Computed values

Compound  Symmetry  Method  Remark  Total moment μ_tot [μB per formula unit]
KCu2TcCl8  P-1  r2SCAN+rVV10  -  0.00
Zn2Ni9O13  C2/m  r2SCAN  the magnetic order is undecided  0.00
Y5AuSe4  I4/m  r2SCAN+rVV10  -  0.00
Cu2InSbO6  R3  PBEsol+SOC  another spin order may be lower  1.98
Ca2CrO4  I4/mmm  LDA  another spin order may be lower  1.82
Na7TlCl8  Fm-3m  r2SCAN+rVV10  -  0.00
SrTiSiO5  C2/c  HSE06+D3  -  0.00
MgZn26O27  F-43m  HSE06  -  0.00
SrCrTeO6  P-31c  r2SCAN  -  0.00
FeGaAl  P4_2/mmc  r2SCAN  not the ground state  1.51
CeVO4  I41/amd  revPBE  -  1.00
Sr2TiO(AsO4)2  P2_1/c  HSE06  -  0.00
NiMo2O7  P2_1/c  r2SCAN+U+rVV10  -  0.00
TlAl3(BO3)4  R32  r2SCAN  -  0.00
BaCo2O4  P2_1/m  r2SCAN+U  -  0.00
HfIrCoAl  I-4m2  HSE06  another spin order may be lower  1.0
K2PdBr4  P4/mmm  r2SCAN+rVV10  -  0.00
RbGdHf2O6  Cmc21  r2SCAN  -  0.00
Ba2AcSF5  P4/nmm  SCAN  -  0.00
CoPdNi4  Cmmm  WC  another spin order may be lower  4.74
SrCrF6  R-3m  PBEsol  another spin order may be lower  2.0
WTa3Co7Cu  P3m1  r2SCAN  another spin order may be lower  10.42
Tutton salt Cs2Mg(SO4)2·6H2O  -  r2SCAN+U+rVV10  -  0.00
Sc2HfS4  C2/m  r2SCAN+rVV10  -  0.00